Computed values

r2SCAN meta-GGA predicts that hexagonal Zr6CrTe2 (space group P-62m) has a Te 5p PDOS per atom integrated over occupied states of 4.2 and a centre of gravity of the occupied Te 5p states with respect to the Fermi energy of -5.12 eV. r2SCAN meta-GGA gives monoclinic Ba2MgReN4 (space group P2_1/m) a Ba 5p PDOS per atom integrated over occupied states of 5.8, a centre of gravity of the occupied Ba 5p states with respect to the Fermi energy of -14.37 eV, a Re 5d PDOS per atom integrated over occupied states of 4.4, a centre of gravity of the occupied Re 5d states with respect to the Fermi energy of -6.58 eV, a N 2p PDOS per atom integrated over occupied states of 4.4 and a centre of gravity of the occupied N 2p states with respect to the Fermi energy of -4.93 eV. r2SCAN meta-GGA predicts that orthorhombic BaMg4Zn2 (space group Cmmm) has a Ba 5p PDOS per atom integrated over occupied states of 6.0, a centre of gravity of the occupied Ba 5p states with respect to the Fermi energy of -13.64 eV, a Zn 3d PDOS per atom integrated over occupied states of 10 and a centre of gravity of the occupied Zn 3d states with respect to the Fermi energy of -7.28 eV. r2SCAN meta-GGA predicts that hexagonal Ti6BTe2 (space group P-62m) has a Te 5p PDOS per atom integrated over occupied states of 4.4 and a centre of gravity of the occupied Te 5p states with respect to the Fermi energy of -5.47 eV. r2SCAN meta-GGA gives Ba5In2Bi (space group I4/mcm) a Bi 6s PDOS per atom integrated over occupied states of 1.9, a centre of gravity of the occupied Bi 6s states with respect to the Fermi energy of -10.31 eV, a Bi 6p PDOS per atom integrated over occupied states of 4.9 and a centre of gravity of the occupied Bi 6p states with respect to the Fermi energy of -1.87 eV. r2SCAN meta-GGA gives orthorhombic BaEuSn (space group Pnma) a Ba 5p PDOS per atom integrated over occupied states of 5.9, an occupied Ba 5p band center relative to the valence band maximum of -14.35 eV, a Eu 5d PDOS per atom integrated over occupied states of 1.5, an occupied Eu 5d band center relative to the valence band maximum of -2.05 eV, a Eu 4f PDOS per atom integrated over occupied states of 6.9 and an occupied Eu 4f band center relative to the valence band maximum of -0.18 eV. r2SCAN+U gives tetragonal Mg30CoMnO32 (space group P4/mmm) a Co 3d PDOS per atom integrated over occupied states of 7.2, an occupied Co 3d band center relative to the valence band maximum of -3.31 eV, a Mn 3d PDOS per atom integrated over occupied states of 5.2, an occupied Mn 3d band center relative to the valence band maximum of -2.51 eV, an O 2p PDOS per atom integrated over occupied states of 5.5 and an occupied O 2p band center relative to the valence band maximum of -3.74 eV. r2SCAN meta-GGA gives Pt5SiSb (space group P4/mmm) a Pt 5d PDOS per atom integrated over occupied states of 9.1, a centre of gravity of the occupied Pt 5d states with respect to the Fermi energy of -3.83 eV, a Si 3p PDOS per atom integrated over occupied states of 2.8, a centre of gravity of the occupied Si 3p states with respect to the Fermi energy of -5.56 eV, a Sb 5s PDOS per atom integrated over occupied states of 1.7 and a centre of gravity of the occupied Sb 5s states with respect to the Fermi energy of -10.45 eV. r2SCAN meta-GGA gives cubic V6PtGa (space group Pm-3) a Ga 4p PDOS per atom integrated over occupied states of 2.7 and a centre of gravity of the occupied Ga 4p states with respect to the Fermi energy of -3.11 eV. r2SCAN meta-GGA predicts that trigonal Cs3Ag2ScF9 (space group P-3m1) has a F 2p PDOS per atom integrated over occupied states of 5.7 and a centre of gravity of the occupied F 2p states with respect to the Fermi energy of -3.82 eV. r2SCAN+U predicts that tetragonal Tl2Ba2CuO6 (space group I4/mmm) has a Cu 3d PDOS per atom integrated over occupied states of 9.2, an occupied Cu 3d band center relative to the valence band maximum of -3.95 eV, an O 2p PDOS per atom integrated over occupied states of 5.0 and an occupied O 2p band center relative to the valence band maximum of -3.15 eV. r2SCAN meta-GGA predicts that KAc(SO4)2 (space group P-1) has a S 3p PDOS per atom integrated over occupied states of 1.2, an occupied S 3p band center relative to the valence band maximum of -5.90 eV, an O 2p PDOS per atom integrated over occupied states of 4.8 and an occupied O 2p band center relative to the valence band maximum of -2.59 eV. r2SCAN+rVV10 gives Cu2PdSiTe4 (space group I-42m) a Cu 3d PDOS per atom integrated over occupied states of 9.8, a centre of gravity of the occupied Cu 3d states with respect to the Fermi energy of -2.76 eV, a Pd 4d PDOS per atom integrated over occupied states of 9.3, a centre of gravity of the occupied Pd 4d states with respect to the Fermi energy of -2.65 eV, a Si 3p PDOS per atom integrated over occupied states of 2.5 and a Te 5s PDOS per atom integrated over occupied states of 1.8. r2SCAN+rVV10 predicts that triclinic C16H17NO2S (space group P-1) has a C 2p PDOS per atom integrated over occupied states of 2.9, an occupied C 2p band center relative to the valence band maximum of -4.13 eV, a H 1s PDOS per atom integrated over occupied states of 0.7, an occupied H 1s band center relative to the valence band maximum of -5.03 eV, an O 2p PDOS per atom integrated over occupied states of 4.8 and an occupied O 2p band center relative to the valence band maximum of -3.39 eV. r2SCAN meta-GGA predicts that La2CoGa10 (space group I4/mmm) has a La 5d PDOS per atom integrated over occupied states of 2.1, a centre of gravity of the occupied La 5d states with respect to the Fermi energy of -2.68 eV, a La 4f PDOS per atom integrated over occupied states of 0.2, a centre of gravity of the occupied La 4f states with respect to the Fermi energy of -1.38 eV, a Co 3d PDOS per atom integrated over occupied states of 8.0 and a centre of gravity of the occupied Co 3d states with respect to the Fermi energy of -1.23 eV. r2SCAN meta-GGA predicts that monoclinic Ag2CoTi2S6 (space group C2/m) has an Ag 4d PDOS per atom integrated over occupied states of 9.8, an occupied Ag 4d band center relative to the valence band maximum of -4.12 eV, a Co 3d PDOS per atom integrated over occupied states of 7.6, an occupied Co 3d band center relative to the valence band maximum of -2.22 eV, a Ti 3d PDOS per atom integrated over occupied states of 2.6 and an occupied Ti 3d band center relative to the valence band maximum of -3.08 eV. r2SCAN meta-GGA gives Li2BaAl2Ge2 (space group R-3m) a Ge 4p PDOS per atom integrated over occupied states of 3.5 and a centre of gravity of the occupied Ge 4p states with respect to the Fermi energy of -2.90 eV. r2SCAN+rVV10 predicts that triclinic C6H9O9P3 (space group P-1) has an O 2p PDOS per atom integrated over occupied states of 5.0 and an occupied O 2p band center relative to the valence band maximum of -3.31 eV. r2SCAN+U gives LiMnTiO4 (space group C2/c) a Mn 3d PDOS per atom integrated over occupied states of 4.9, an occupied Mn 3d band center relative to the valence band maximum of -3.84 eV, a Ti 3d PDOS per atom integrated over occupied states of 1.9, an occupied Ti 3d band center relative to the valence band maximum of -4.51 eV, an O 2p PDOS per atom integrated over occupied states of 5.0 and an occupied O 2p band center relative to the valence band maximum of -3.66 eV. r2SCAN+rVV10 gives monoclinic Sn3GeS6 (space group P2_1/m) a Sn 5s PDOS per atom integrated over occupied states of 1.4, an occupied Sn 5s band center relative to the valence band maximum of -7.29 eV, a Sn 5p PDOS per atom integrated over occupied states of 1.9, a Ge 4s PDOS per atom integrated over occupied states of 1.8, an occupied Ge 4s band center relative to the valence band maximum of -6.53 eV and a Ge 4p PDOS per atom integrated over occupied states of 1.9. r2SCAN meta-GGA predicts that tetragonal GdPt2AlSi (space group P4/nmm) has an Al 3p PDOS per atom integrated over occupied states of 2.2, a centre of gravity of the occupied Al 3p states with respect to the Fermi energy of -3.45 eV, a Si 3p PDOS per atom integrated over occupied states of 2.9 and a centre of gravity of the occupied Si 3p states with respect to the Fermi energy of -4.27 eV. r2SCAN meta-GGA predicts that orthorhombic La2Cu3Ga (space group Imm2) has a Ga 4s PDOS per atom integrated over occupied states of 1.3, a centre of gravity of the occupied Ga 4s states with respect to the Fermi energy of -6.32 eV, a Ga 4p PDOS per atom integrated over occupied states of 2.4 and a centre of gravity of the occupied Ga 4p states with respect to the Fermi energy of -1.91 eV. r2SCAN meta-GGA predicts that monoclinic Au4GaAl (space group P2_1/c) has an Al 3p PDOS per atom integrated over occupied states of 2.4 and a centre of gravity of the occupied Al 3p states with respect to the Fermi energy of -4.35 eV. r2SCAN meta-GGA predicts that orthorhombic LaCoZr2N4 (space group Cmcm) has a Zr 4d PDOS per atom integrated over occupied states of 2.2, a centre of gravity of the occupied Zr 4d states with respect to the Fermi energy of -4.02 eV, a N 2p PDOS per atom integrated over occupied states of 4.1 and a centre of gravity of the occupied N 2p states with respect to the Fermi energy of -4.11 eV.